DFT results

KMnCl3 [Pm-3m] by r2SCAN+U => total magnetic moment per atom 0.00 μ_B/atom